Calculated properties

compound & symmetry & theory & result \\
\hline
C14H23NOSi & P-1 & r2SCAN+rVV10 & per-atom electron population of the occupied N(2p) states 3.5; band center ε_2p − E$_{VBM}$ of occupied N states -2.67 eV; per-atom electron population of the occupied H(1s) states 0.7; band center ε_1s − E$_{VBM}$ of occupied H states -4.56 eV; per-atom electron population of the occupied Si(3p) states 1.6; band center ε_3p − E$_{VBM}$ of occupied Si states -4.27 eV \\
triclinic C$_{9}$H$_{10}$ClNO$_{3}$S & P$\bar{1}$, #2 & r2SCAN+rVV10 & per-atom electron population of the occupied N(2p) states 3.9; band center ε_2p − E$_{VBM}$ of occupied N states -5.58 eV; per-atom electron population of the occupied S(3p) states 1.5; band center ε_3p − E$_{VBM}$ of occupied S states -7.34 eV; per-atom electron population of the occupied Cl(3p) states 5.1; band center ε_3p − E$_{VBM}$ of occupied Cl states -2.57 eV \\
CaNiRh & Imma & DFT-r2SCAN & per-atom electron population of the occupied Ni(3d) states 8.9; E$_{F}$-referenced center of mass of the occupied Ni 3d partial DOS -1.59 eV; per-atom electron population of the occupied Rh(4d) states 8.6; E$_{F}$-referenced center of mass of the occupied Rh 4d partial DOS -2.22 eV \\
monoclinic AgF$_{5}$InLi & C2/c, #15 & DFT-r2SCAN & per-atom electron population of the occupied F(2p) states 5.6; band center ε_2p − E$_{VBM}$ of occupied F states -3.64 eV \\
monoclinic NpRb$_{2}$S$_{6}$Tm$_{2}$ & C2/m, #12 & r2SCAN+rVV10 & per-atom electron population of the occupied S(3p) states 4.8; band center ε_3p − E$_{VBM}$ of occupied S states -1.88 eV \\
Cs6Fe2O5 & Cm & r2SCAN+U+rVV10 & per-atom electron population of the occupied Cs(5p) states 5.9; band center ε_5p − E$_{VBM}$ of occupied Cs states -8.81 eV; per-atom electron population of the occupied Fe(3d) states 6.1; band center ε_3d − E$_{VBM}$ of occupied Fe states -3.14 eV; per-atom electron population of the occupied O(2p) states 5.3; band center ε_2p − E$_{VBM}$ of occupied O states -1.88 eV \\
monoclinic Ga$_{3}$Ge$_{2}$Y$_{2}$ & C2/m, #12 & DFT-r2SCAN & per-atom electron population of the occupied Y(4d) states 2.2; E$_{F}$-referenced center of mass of the occupied Y 4d partial DOS -2.53 eV; per-atom electron population of the occupied Ga(4s) states 1.1; E$_{F}$-referenced center of mass of the occupied Ga 4s partial DOS -6.01 eV; per-atom electron population of the occupied Ga(4p) states 1.9; E$_{F}$-referenced center of mass of the occupied Ga 4p partial DOS -3.60 eV \\
Nb2VFe & P4/mmm & DFT-r2SCAN & per-atom electron population of the occupied Nb(4d) states 4.4; E$_{F}$-referenced center of mass of the occupied Nb 4d partial DOS -2.20 eV; per-atom electron population of the occupied V(3d) states 3.9; E$_{F}$-referenced center of mass of the occupied V 3d partial DOS -1.42 eV; per-atom electron population of the occupied Fe(3d) states 6.8; E$_{F}$-referenced center of mass of the occupied Fe 3d partial DOS -2.15 eV \\
monoclinic Ge$_{4}$InIr$_{2}$Y$_{4}$ & C2/m, #12 & DFT-r2SCAN & per-atom electron population of the occupied In(5p) states 2.2; E$_{F}$-referenced center of mass of the occupied In 5p partial DOS -2.92 eV; per-atom electron population of the occupied Ge(4s) states 1.3; E$_{F}$-referenced center of mass of the occupied Ge 4s partial DOS -9.36 eV; per-atom electron population of the occupied Ge(4p) states 2.9; E$_{F}$-referenced center of mass of the occupied Ge 4p partial DOS -3.44 eV \\
tetragonal CoGe$_{2}$RhY & I$\bar{4}$m2, #119 & DFT-r2SCAN & per-atom electron population of the occupied Y(4d) states 2.0; E$_{F}$-referenced center of mass of the occupied Y 4d partial DOS -2.70 eV; per-atom electron population of the occupied Co(3d) states 7.9; E$_{F}$-referenced center of mass of the occupied Co 3d partial DOS -1.89 eV; per-atom electron population of the occupied Rh(4d) states 8.4; E$_{F}$-referenced center of mass of the occupied Rh 4d partial DOS -3.03 eV \\
tetragonal CaGe$_{2}$Pd$_{7}$ & I4/mmm, #139 & DFT-r2SCAN & per-atom electron population of the occupied Pd(4d) states 9.4; E$_{F}$-referenced center of mass of the occupied Pd 4d partial DOS -2.99 eV; per-atom electron population of the occupied Ge(4s) states 1.4; E$_{F}$-referenced center of mass of the occupied Ge 4s partial DOS -9.55 eV; per-atom electron population of the occupied Ge(4p) states 2.7; E$_{F}$-referenced center of mass of the occupied Ge 4p partial DOS -4.26 eV \\
orthorhombic Ru$_{4}$SnTa$_{3}$ & Pmmm, #47 & DFT-r2SCAN & per-atom electron population of the occupied Sn(5p) states 2.7; E$_{F}$-referenced center of mass of the occupied Sn 5p partial DOS -4.75 eV \\
tetragonal Ge$_{2}$Ni$_{2}$ScSi & I4/mmm, #139 & DFT-r2SCAN & per-atom electron population of the occupied Ge(4p) states 2.8; E$_{F}$-referenced center of mass of the occupied Ge 4p partial DOS -4.20 eV; per-atom electron population of the occupied Si(3p) states 3.2; E$_{F}$-referenced center of mass of the occupied Si 3p partial DOS -3.61 eV \\
PN4H8Cl & Pbcn & r2SCAN+rVV10 & per-atom electron population of the occupied Cl(3p) states 5.7; band center ε_3p − E$_{VBM}$ of occupied Cl states -0.80 eV \\
rhombohedral Ca$_{2}$CuRh$_{3}$ & R$\bar{3}$m, #166 & DFT-r2SCAN & per-atom electron population of the occupied Rh(4d) states 8.6; E$_{F}$-referenced center of mass of the occupied Rh 4d partial DOS -2.24 eV; per-atom electron population of the occupied Cu(3d) states 9.7; E$_{F}$-referenced center of mass of the occupied Cu 3d partial DOS -3.01 eV \\
KCaZnF6 & Imma & DFT-r2SCAN & per-atom electron population of the occupied K(3p) states 6.0; band center ε_3p − E$_{VBM}$ of occupied K states -9.52 eV; per-atom electron population of the occupied Zn(3d) states 9.7; band center ε_3d − E$_{VBM}$ of occupied Zn states -4.59 eV; per-atom electron population of the occupied F(2p) states 5.7; band center ε_2p − E$_{VBM}$ of occupied F states -1.68 eV \\
orthorhombic ordered Ba$_{0.5}$Ca$_{0.5}$Al & Cmcm, #63 & DFT-r2SCAN & per-atom electron population of the occupied Ba(5p) states 6.0; E$_{F}$-referenced center of mass of the occupied Ba 5p partial DOS -14.28 eV; per-atom electron population of the occupied Al(3p) states 2.9; E$_{F}$-referenced center of mass of the occupied Al 3p partial DOS -2.02 eV \\
BaMn2Se3 & Cmcm & r2SCAN+rVV10 & per-atom electron population of the occupied Ba(5p) states 6.0; band center ε_5p − E$_{VBM}$ of occupied Ba states -13.17 eV; per-atom electron population of the occupied Mn(3d) states 5.4; band center ε_3d − E$_{VBM}$ of occupied Mn states -3.10 eV; per-atom electron population of the occupied Se(4p) states 5.2; band center ε_4p − E$_{VBM}$ of occupied Se states -2.77 eV \\
Ti2Co2PdAl5 & P4/mbm & DFT-r2SCAN & per-atom electron population of the occupied Al(3p) states 2.4; E$_{F}$-referenced center of mass of the occupied Al 3p partial DOS -3.77 eV \\
trigonal thallium hexafluorogermanate & P$\bar{3}$m1, #164 & DFT-r2SCAN & per-atom electron population of the occupied Ge(4p) states 0.7; band center ε_4p − E$_{VBM}$ of occupied Ge states -4.65 eV; per-atom electron population of the occupied F(2p) states 5.6; band center ε_2p − E$_{VBM}$ of occupied F states -2.61 eV \\
Cs2BaNp2S7 & I4/mmm & r2SCAN+rVV10 & per-atom electron population of the occupied Cs(5p) states 6.0; band center ε_5p − E$_{VBM}$ of occupied Cs states -7.70 eV; per-atom electron population of the occupied Ba(5p) states 6.0; band center ε_5p − E$_{VBM}$ of occupied Ba states -12.85 eV; per-atom electron population of the occupied Np(6d) states 2.7; per-atom electron population of the occupied Np(5f) states 3.9 \\
cubic AlBaF$_{6}$ & Fm$\bar{3}$m, #225 & DFT-r2SCAN & per-atom electron population of the occupied Ba(5p) states 5.9; band center ε_5p − E$_{VBM}$ of occupied Ba states -8.48 eV; per-atom electron population of the occupied Al(3p) states 0.4; band center ε_3p − E$_{VBM}$ of occupied Al states -2.67 eV; per-atom electron population of the occupied F(2p) states 5.8; band center ε_2p − E$_{VBM}$ of occupied F states -1.45 eV \\
tetragonal Co$_{3}$Ga$_{16}$La$_{4}$ & P4/mmm, #123 & DFT-r2SCAN & per-atom electron population of the occupied La(5d) states 2.6; E$_{F}$-referenced center of mass of the occupied La 5d partial DOS -2.65 eV; per-atom electron population of the occupied La(4f) states 0.2; E$_{F}$-referenced center of mass of the occupied La 4f partial DOS -1.54 eV; per-atom electron population of the occupied Co(3d) states 8.0; E$_{F}$-referenced center of mass of the occupied Co 3d partial DOS -1.49 eV \\
rhombohedral Br$_{12}$PoSr$_{7}$ & R$\bar{3}$, #148 & r2SCAN+rVV10 & per-atom electron population of the occupied Po(6p) states 5.5; band center ε_6p − E$_{VBM}$ of occupied Po states -0.22 eV; per-atom electron population of the occupied Br(4p) states 5.8; band center ε_4p − E$_{VBM}$ of occupied Br states -2.01 eV \\